Calculated properties

C13H8Cu2N3O4 in Cc | r2SCAN+rVV10 | cell volume V 1276 Å³ | number of atoms in the cell 120 | volume per atom 10.63 Å³
monoclinic Sn2Pd2La in No. 12 | HSE06 | cell volume V (10 atoms) 230.3 Å³
trigonal ZnCdSe2 in No. 156 | PBE+D3(BJ) | cell volume V 102.4 Å³ | number of formula units Z 1
zinc oxide (ZnO) | PBE+D3(BJ) | cell volume V 48.79 Å³ | number of formula units Z 2
monoclinic Fe3CrN4 in No. 7 | PBEsol | cell volume V 149.5 Å³ | number of formula units Z 2 | volume per atom 9.344 Å³
hexagonal Ga3Rh2RuSc3 in No. 189 | PBEsol | cell volume V (9 atoms) 144.8 Å³
palladium (Pd) | r2SCAN, at 300 K with vibrations | cell volume V (4 atoms) 60.60 Å³
monoclinic GaIn2AlP3Sb in No. 6 | PBEsol | cell volume V (8 atoms) 198.3 Å³
PtCuAl in I4mm | PET-OMat-S (machine-learned potential) | cell volume V (6 atoms) 82.93 Å³ | volume per atom 13.82 Å³
tetragonal ScSr2 in No. 139 | LDA | cell volume V (Z = 2) 215.6 Å³
tetragonal Ba4NaO4 in No. 87 | r2SCAN | cell volume V 426.4 Å³ | number of formula units Z 2
cubic AlNi4Ti in No. 216 | r2SCAN | cell volume V (Z = 4) 286.6 Å³
monoclinic Bi3SbS2TeSe3 in No. 8 | r2SCAN+D3(BJ) | cell volume V 570.7 Å³ | number of formula units Z 2
double perovskite He2CaZrF6 | r2SCAN | cell volume V (40 atoms) 622.8 Å³
trigonal Ni2LaBaP2 in No. 164 | r2SCAN | cell volume V (6 atoms) 123.5 Å³ | volume per atom 20.59 Å³
tetragonal In3Pd4Tb in No. 123 | PBE | cell volume V (Z = 1) 151.8 Å³